First-principles data

formula	space group	functional	result
CaLaSn$_6$	P4/mmm, tetragonal	r²SCAN	ρλ product along the least favorable axis 13.4 ×10⁻¹⁶ Ω m²
SrAu6Ge	R-3m	r²SCAN	ρλ product along the least favorable axis 26.5 ×10⁻¹⁶ Ω m²
Yb2Pd3Ga9	C2/c	r²SCAN	ρλ product along the least favorable axis 40.2 ×10⁻¹⁶ Ω m²
Hf$_6$PtSb$_2$	P$\bar{6}$2m, hexagonal	r²SCAN	ρλ product along the least favorable axis 92.9 ×10⁻¹⁶ Ω m²
Sc$_2$Fe$_5$CoB$_2$	P4/mbm, tetragonal	r²SCAN	ρλ product along the least favorable axis 17.2 ×10⁻¹⁶ Ω m²; charge-current spin polarization P$_j$ 49 %
Ti$_2$SnS	R3m, rhombohedral	r²SCAN	ρλ product along the least favorable axis 27.2 ×10⁻¹⁶ Ω m²
Ba2IrSbN	P4/mmm	r2SCAN+rVV10	ρλ product along the least favorable axis 163 ×10⁻¹⁶ Ω m²
V$_8$Ge$_2$C$_3$N$_3$	P$\bar{3}$m1, trigonal	r²SCAN	ρλ product along the least favorable axis 42.1 ×10⁻¹⁶ Ω m²
SnIrO$_4$	Cmmm, orthorhombic	r²SCAN	ρλ product along the least favorable axis 217 ×10⁻¹⁶ Ω m²
BaCuAl$_2$	R3m, rhombohedral	r²SCAN	ρλ product along the least favorable axis 30.9 ×10⁻¹⁶ Ω m²; charge-current spin polarization P$_j$ -8 %
Mn$_2$Ni$_5$As$_3$	Cmc2$_1$, orthorhombic	r²SCAN	ρλ product along the least favorable axis 42.0 ×10⁻¹⁶ Ω m²; charge-current spin polarization P$_j$ 46 %
ScZrS$_2$	R3m, rhombohedral	r²SCAN	ρλ product along the least favorable axis 18.1 ×10⁻¹⁶ Ω m²